r2SCAN+rVV10 gives BaGa2UCl8 (Pmmm, no. 47) an energy above the ground-state hull of 132 meV atom⁻¹, a cohesive energy per atom of 3.95 eV atom⁻¹, a density of 3.93 g cm⁻³ and a formation energy with SOC of -1.883 eV atom⁻¹. r2SCAN gives Zr4TiZn3 (P4/mmm) a ρλ figure of merit along the worst transport axis of 36.9 ×10⁻¹⁶ Ω m². r2SCAN predicts that the V_Y^× defect (14-fold site) in Mg3Y4Ir (P4/mmm, no. 123) (supercell size: 32 atoms) has a mean outward NN displacement Δr around the defect of -0.112 Å and a maximum change in position of a host atom of 0.288 Å. r2SCAN+rVV10 gives KAgBeBr4 (P21/m, no. 11) a number of 3p electrons per potassium atom in filled states of 6.0, an occupied K 3p band center relative to the valence band maximum of -12.66 eV, a number of 4d electrons per silver atom in filled states of 9.9, an occupied Ag 4d band center relative to the valence band maximum of -1.73 eV, a number of 4p electrons per bromine atom in filled states of 5.4 and an occupied Br 4p band center relative to the valence band maximum of -2.03 eV. r2SCAN gives AgCuO2 (C2/m, no. 12) a solar absorptance of an opaque sample of 62 %, a fraction of daylight transmitted by a 10-nm-thick film of 48 %, a width of the hyperbolic region of 0.00 eV and a mean imaginary part of the interband dielectric function from 800 to 2500 nm of 13. MACE-MPA-0 (machine-learned potential) predicts that SrMn3O4 (Cmmm) (remark: without LO-TO splitting) has a highest phonon wavenumber at q = 0 (without LO–TO splitting) of 497 1/cm. r2SCAN+rVV10 gives Pm-3m RuAl(110) on R-3m B6P(10-11), fit 2 a shortest film–substrate distance of 2.20 Å and a dipole-induced potential shift at the interface of -0.893 eV. r2SCAN gives Sc6Sb2As3Te (C2/m) a ΔHf of -1.41 eV atom⁻¹. r2SCAN+U predicts that BaBi2O4 (C2/m, no. 12) has a ΔHf of -1.88 eV atom⁻¹. HSE06 gives BePbN2 (I-42d) a calculated band gap of 1.23 eV. DD-RSH-CAM predicts that the S_O defect in C20H14O2 (P-1, no. 2) (remark: further charges may be stable) has a (+/0) donor level above the valence band of 0.94 eV and a (+/0) donor level below the conduction band of 4.01 eV. CHGNet 0.3.0 (machine-learned potential) gives delta-WN (applied [0001]–[1-100] shear of +6.75%) a strain-induced change in total energy of 8.842 meV atom⁻¹ and a σ_shear of 3.070 GPa. r2SCAN gives Y12In3Al (P4/mmm, no. 123) a μ_0M_s of 0.17 T and a spin polarization at the Fermi level of 46 %. r2SCAN with HSE06 band edges predicts that interstitial Ti in MgO (Fm-3m) (remark: further charges may be stable) has a (2+/+) double donor level above the valence band of 5.14 eV and a (2+/+) double donor level below the conduction band of 1.40 eV. r2SCAN gives the (C_N + Mn_Ga) complex in wurtzite GaN an association energy (> 0 is attractive) for C_N^× + Mn_Ga^• → (C_N-Mn_Ga)^• of 1.89 eV, an association energy (> 0 is attractive) for C_N′ + Mn_Ga^• → (C_N-Mn_Ga)^× of 1.17 eV, an association energy (> 0 is attractive) for C_N′ + Mn_Ga^× → (C_N-Mn_Ga)′ of 0.44 eV and an association energy (> 0 is attractive) for C_N′ + Mn_Ga′ → (C_N-Mn_Ga)′′ of -0.91 eV. r2SCAN+SOC predicts that PdSe2O5 (C2/c, no. 15) (remark: The undoped crystal's own electrons and holes change the coefficient by 10 μV/K or more up to 10¹⁸ per cm³ at 900 K, and the second set's often at heavier doping and lower temperature too. Those values hang on the gap, and on giving electrons and holes the same relaxation time. r2SCAN usually makes a gap too narrow. HSE06 gives these bands a gap of 2.84 eV) has a carrier concentration n = p in the undoped material at 600 K of 5.6e+15 per cm³ and a carrier concentration n = p in the undoped material at 900 K of 4.6e+17 per cm³. r2SCAN+U gives CrOF (P21/m, no. 11) a calculated band gap of 1.90 eV. r2SCAN+U shifted to the HSE06 gap gives AgCoRuF6 (P-31c, no. 163) a long-wavelength index of refraction of 1.64, a high-frequency dielectric constant ε∞ of 2.68, a refractive index at a wavelength of 589 nm of 1.66, a birefringence Δn at long wavelengths of 0.049, a birefringence at 589 nm of 0.051 and a direct absorption edge (α = 1 μm⁻¹) of 3.77 eV. r2SCAN gives MgTaSn (P4/nmm) an absolute value of the nuclear quadrupole coupling constant of tantalum of 1099 MHz, a highest Ta NQR frequency of 235 MHz, a Vzz(Sn) of -5.40 ×10²¹ V/m² and an EFG asymmetry parameter η at the Sn site of 0.00. r2SCAN+rVV10 predicts that the (010) surface of Al2O (Fmmm) (remark: perhaps lowered by a distortion) has a surface energy σ of 0.57 J m-2. a dielectric-dependent hybrid+SOC gives the LaSc0.25In0.75O3/KNbO3 heterojunction, pseudomorphic on KNbO3(001) (remark: this method failed a lab check: barrier for electrons) a conduction band offset of KNbO3 with respect to LaSc0.25In0.75O3 of -2.735 eV. r2SCAN predicts that CaRhGaGe2 (I-4m2, no. 119) has a V/N of 18.2 Å³ per atom. r2SCAN+rVV10 gives K2TlBiI6 (R3, no. 146) a nearest-neighbour bond length d(Bi–I) of 3.09 Å, a nearest-neighbour bond length d(Tl–I) of 3.35 Å and a nearest-neighbour bond length d(K–I) of 3.47 Å. r2SCAN predicts that SrAlInSnO6 (R3, no. 146) (remark: without LO-TO splitting) has a highest phonon wavenumber at q = 0 (without LO–TO splitting) of 687 1/cm.